crystal & symmetry & case & functional & remark & result \\
\hline
TiCoGa & R3m & - & r2SCAN & - & resistivity times mean free path along worst axis 52.8 ×10⁻¹⁶ Ω m² \\
SrCaNF & R3m & Ca-site Co (Co_Ca) & r2SCAN with HSE06 band edges & - & transition level above valence band (0/-1) 2.28 eV; transition level below conduction band (0/-1) 0.57 eV \\
BaU₄O₁₀ & I4/mmm & - & r2SCAN+U & - & interband ε2 (0.5 eV) 4.3; interband ε2 (0.75 eV) 1.8; interband ε2 (1 eV) 2.3; interband ε2 (1.25 eV) 1.6; interband ε2 (1.5 eV) 1.4; interband ε2 (2 eV) 0.80 \\
LaY₂Al₉ & R-3m & - & r2SCAN & - & elastic constant (C11) 147 GPa; elastic constant (C12) 45.3 GPa; elastic constant (C13) 48.5 GPa; elastic constant (C33) 158 GPa; elastic constant (C44) 41.9 GPa; elastic constant (C14) -10.4 GPa \\
Na₂PtSe₂ & Cmc2₁ & Na-site Ca (Ca_Na), 4a site, fractional coordinates 0, 0.06, 0, growth limit where the defect forms most readily & r2SCAN with HSE06 band edges & - & formation energy with Fermi level at valence band top (charge +1) -0.12 eV; formation energy with Fermi level at valence band top (charge -1) 3.05 eV \\
Y2Pt3Al5 & Cmc21 & - & r2SCAN & - & shear modulus 50.2 GPa; Young's modulus 133 GPa; Poisson ratio 0.32; density 8.27 g/cm³; hydrostatic bulk modulus 122 GPa; universal anisotropy index 0.22 \\
Cu₃S₂F₂ & P2₁/c & - & r2SCAN & - & plasma frequency 0.99 eV; rms Fermi velocity 1.88 ×10⁵ m/s; resistivity times mean free path 103 ×10⁻¹⁶ Ω m²; lowest plasma frequency 0.38 eV; highest plasma frequency 1.36 eV; resistivity times mean free path along best axis 58.7 ×10⁻¹⁶ Ω m² \\
TlAgNpBr₆ & P-31c & - & r2SCAN+rVV10 & - & effective density of valence states at 300 K 5e+19 per cm³; distance to the next valence band of its spin 0.09 eV; distance to the valence top of the other spin 0.04 eV \\
SrAgCrSe3 & P21/m & - & r2SCAN & - & gap slope with pressure 35.8 meV/GPa; computed gap slope with log volume -1.89 eV; computed least direct gap slope with log volume -1.14 eV; log moment slope with log volume 0.35; hydrostatic bulk modulus 52.8 GPa \\
AgGaGeO4 & I-4 & - & r2SCAN & - & vibrational free energy (50 K) 65 meV/atom; vibrational free energy (100 K) 62 meV/atom; vibrational free energy (200 K) 49 meV/atom; vibrational free energy (298 K) 28 meV/atom; vibrational free energy (600 K) -72 meV/atom; vibrational free energy (1000 K) -259 meV/atom \\
CoMn₂TiO₆ & R3 & T = 300 K & r2SCAN+U & - & frequency below which heat is carried in 100 nm grains (50%) 103 cm-1; frequency below which heat is carried in 100 nm grains (90%) 234 cm-1 \\
delafossite silver aluminum oxide & R-3m & - & r2SCAN & - & specific heat at 300 K 0.444 J/(g K) \\
NaAgGa₂Te₄ & I-4 & -2.25% isotropic strain within the (001) plane & HSE06 & - & lowest optical phonon at the zone centre (negative if imaginary) 27.60 cm⁻¹ \\
Mg3Pd6Ag2Au & C2/m & -0.8% biaxial strain in the (001) plane & r2SCAN & without LO-TO splitting & top optical phonon 249 cm⁻¹ \\
alpha-Sr2VO4 & I4/mmm & - & r2SCAN+U & - & density 5.16 g/cm³; energy above competing phases -10 meV/atom \\
BaRh2GaAs & I4mm & Al substituting for Ga, 1 in 5 & r2SCAN+SOC & - & density of states within about 0.4 eV of the Fermi level 0.324 states/eV per atom \\